{"formula": "Ca3PdSi3", "sg": "C2/m", "xc": "r²SCAN", "nearest-neighbour spacing d(Si–Si) [angstrom]": 2.42, "Pd–Si nearest-neighbor distance [angstrom]": 2.54, "Ca–Si nearest-neighbor distance [angstrom]": 3.03}
{"formula": "CrMn2V3", "sg": "P4/mmm", "xc": "r²SCAN", "V–Cr nearest-neighbor distance [angstrom]": 2.55, "V–Mn nearest-neighbor distance [angstrom]": 2.55}